We ran r2SCAN+rVV10 on RuAl (100)/InGaO$_3$ (11$\bar{2}$0) and found that its shortest distance across is 2.06 Å and its interface dipole is 0.495 eV.
We ran AM05 on marshite (CuI) and found that its TO phonon at Γ is 137 cm⁻¹. Experiment gives CuI (F-43m) a zone-centre TO phonon of 127 cm⁻¹.
We ran r2SCAN with hybrid band edges on amorphous Al0.8Si0.2O1.6 on 4H-SiC (remark: a learned potential made the glass) and found that its hole barrier is 3.098 eV.
When RuAgZn (space group P4/nmm, tetragonal) is calculated with DFT-r2SCAN, the resistivity times mean free path along worst axis is 37.7 ×10⁻¹⁶ Ω m².
We ran DFT-r2SCAN on L21 Pd$_2$TiAl and found that its plasma frequency is 4.19 eV, its rms Fermi velocity is 3.51 ×10⁵ m/s and its resistivity times mean free path is 10.4 ×10⁻¹⁶ Ω m².
When KRhSe$_2$ (space group R$\bar{3}$m, rhombohedral) is calculated with DFT-HSE06, the calculated smallest direct gap is 1.896 eV.
When SrBiMn$_2$ScO$_3$ (space group I4mm, tetragonal) is calculated with DFT-HSE06, the calculated least direct gap is 1.93 eV.
We ran DFT-HSE06 on BaSr3In4As2P2 (space group Cm) (2 + 2 superlattice) and found that its energy of formation is -0.78 eV per atom.
We ran r2SCAN+rVV10 on NaI (110)/cubic ZnS (110) and found that its work of separation is 0.363 J/m², its shortest distance across is 2.68 Å and its interface dipole is -1.14 eV.
We ran DFT-PBEsol on LaZrCo$_2$Ge$_2$ (space group P$\bar{3}$m1, trigonal) and found that its density of states within about 0.4 eV of the Fermi level is 0.710 states/eV per atom.
When Ca$_2$Au$_3$Ge$_2$ (space group C2/m, monoclinic) is calculated with DFT-r2SCAN, the field gradient Vzz (Ca) is 0.61 ×10²¹ V/m², the field gradient's asymmetry (Ca) is 0.96, the quadrupole coupling size (Ca) is 0.602 MHz, the highest NQR line (Ca) is 0.116 MHz, the field gradient Vzz (Ge) is -9.15 ×10²¹ V/m² and the field gradient's asymmetry (Ge) is 0.54.
We ran DFT-r2SCAN on Ba$_4$Pd$_4$Si$_3$ (space group C2/c, monoclinic) and found that its electrons per atom (filled shells, Ba 5p) is 6.0, its band centre from the Fermi level (filled shells, Ba 5p) is -14.05 eV, its electrons per atom (filled shells, Pd 4d) is 9.4, its band centre from the Fermi level (filled shells, Pd 4d) is -3.45 eV, its electrons per atom (filled shells, Si 3p) is 3.4 and its band centre from the Fermi level (filled shells, Si 3p) is -2.47 eV.